Computed values

r²SCAN with HSE06 band edges predicts that Bi on the Er site in ErBi2O4Cl (P4/mmm) (remark: further charges may be stable) has a 0–0 transition energy for electron capture starting from charge state +1 of 1.64 eV and an average phonon energy for electron capture in charge state +1 of 66 meV.
PBE0 predicts that Cs3Sb2I9 (P-3m1) has a calculated direct band gap of 2.65 eV.
PET-OMat-S (machine-learned potential) gives BaMgSe2 (Cmcm) a formation energy from the elements of -1.62 eV per atom.
r2SCAN predicts that the (101) surface of Zr2Ni2GaBi (I-42d) (ending in ZrBi over Ni and ZrGa, from the bulk band edges) has an E_vac − E_CBM of 3.72 eV.